Computed values

## Ba3NiSb2O9 in P63/mmc
r2SCAN+U results
conventional cell volume (30 atoms): 428.1 Å³
volume per atom: 14.27 Å³

## tetragonal Co-Pd-Pt compound Co6PdPt in P4/mmm
r2SCAN results
conventional cell volume: 96.64 Å³
number of formula units Z: 1

## hexagonal titanium ruthenium oxide Ti2RuO7 in P6_3/mmc
r2SCAN+rVV10 results
conventional cell volume: 241.6 Å³
number of formula units Z: 2

## cubic strontium tantalum niobium oxide Sr2TaNbO6 in Fm-3m
r2SCAN results
conventional cell volume (40 atoms): 527.5 Å³

## rhombohedral W-Co-Al compound W3Co3Al2 in R32
N12 results
conventional cell volume (hexagonal axes): 319.2 Å³
number of formula units Z: 3

## Sc2MoC3 in C2/m
r2SCAN results
conventional cell volume: 275.3 Å³
number of formula units Z: 4
volume per atom: 11.47 Å³

## rhombohedral titanium ruthenium oxide TiRuO3 in R-3
PBEsol results
conventional cell volume (hexagonal axes): 305.7 Å³
number of formula units Z: 6

## monoclinic AlGaInSbP4 in Pm
HSE06 results
conventional cell volume: 185.9 Å³
number of formula units Z: 1

## 8H-carborundum
PET-OMat-S (machine-learned potential) results
conventional cell volume: 167.7 Å³
number of formula units Z: 8

## trigonal Na4SeS3 in P3m1
SOGGA11-X results
conventional cell volume: 187.1 Å³
number of formula units Z: 1

## orthorhombic Pb4S3Se in Pmmn
HSE06 results
conventional cell volume: 436.1 Å³
number of formula units Z: 2
volume per atom: 27.25 Å³

## hexagonal indium metal in P6_3/mmc
PBEsol results
conventional cell volume (4 atoms): 102.6 Å³
volume per atom: 25.65 Å³

## Sc3Co7Ni5 in Fm-3m
r2SCAN results
conventional cell volume (Z = 8): 1523 Å³

## tetragonal Si3Ge in P-4m2
GFN1-xTB (tight binding) results
conventional cell volume: 90.22 Å³
number of formula units Z: 1

## rhombohedral potassium silver bismuth phosphide K3Ag3BiP in R3m
r2SCAN+D3(BJ)-ATM+SOC results
conventional cell volume (hexagonal axes, 24 atoms): 683.3 Å³
volume per atom: 28.47 Å³

## ZnH12TeO9 in R3
MACE-MPA-0 (machine-learned potential) results
conventional cell volume (hexagonal axes): 634.1 Å³
number of atoms in the cell: 69